DFT results

monoclinic TiSbS2 (C2/c) by r2SCAN -> optical reflectivity R at 450 nm 38 %, optical reflectivity R at 550 nm 49 %, optical reflectivity R at 633 nm 53 %, optical reflectivity R at 650 nm 54 %
hexagonal La2NiPdSb2 (P-6m2) by r2SCAN -> optical reflectivity R at 450 nm 41 %, optical reflectivity R at 550 nm 41 %, optical reflectivity R at 633 nm 48 %, optical reflectivity R at 650 nm 49 %
orthorhombic YPt2In5 (Immm) by r2SCAN -> optical reflectivity R at 450 nm 62 %, optical reflectivity R at 550 nm 64 %, optical reflectivity R at 633 nm 62 %, optical reflectivity R at 650 nm 62 %
tetragonal TiNiRhGa (I-4m2) by r2SCAN -> optical reflectivity R at 450 nm 50 %, optical reflectivity R at 550 nm 56 %, optical reflectivity R at 633 nm 51 %, optical reflectivity R at 650 nm 51 %
orthorhombic La2NiPt (Amm2) by r2SCAN -> optical reflectivity R at 450 nm 47 %, optical reflectivity R at 550 nm 52 %, optical reflectivity R at 633 nm 56 %, optical reflectivity R at 650 nm 56 %
PtCu2Au8 (C2/m) by r2SCAN -> optical reflectivity R at 450 nm 52 %, optical reflectivity R at 550 nm 57 %, optical reflectivity R at 633 nm 63 %, optical reflectivity R at 650 nm 64 %
TaMo (P21/m) by r2SCAN -> optical reflectivity R at 450 nm 55 %, optical reflectivity R at 550 nm 56 %, optical reflectivity R at 633 nm 58 %, optical reflectivity R at 650 nm 59 %
trigonal ScRh3Zn2 (P-3m1) by r2SCAN -> optical reflectivity R at 450 nm 46 %, optical reflectivity R at 550 nm 50 %, optical reflectivity R at 633 nm 52 %, optical reflectivity R at 650 nm 52 %